formula & space group & system & theory & result \\
\hline
K2Mg3F8 & C2/m & - & r2SCAN meta-GGA & b-axis hole mass m_h,b 7.1 m_e; effective hole mass parallel to a 35 m_e \\
brannerite-type magnesium metavanadate & C2/m & vacancy on the Mg sublattice, at the chemical potential limit most favorable to the defect & r2SCAN with HSE06 band edges & formation energy (E_F = E_g/2) 2.55 eV \\
RuIrF6 & P312 & temp. 300 K & r2SCAN meta-GGA & lattice thermal conductivity κ_L 10 W/mK; lattice thermal conductivity without isotope scattering 10 W/mK; lattice thermal conductivity at a crystallite size of 100 nm 6.5 W/mK; lattice thermal diffusivity 3.6 mm²/s; C_V/V 2.83 MJ/(m³ K); heat-capacity-weighted anharmonic phonon linewidth as a percentage of frequency 2.3 \\
YNiCuSi2 & I-4m2 & - & r2SCAN meta-GGA & D(E) averaged from about 0.4 eV below to about 0.4 eV above E_F 0.393 states/eV per atom \\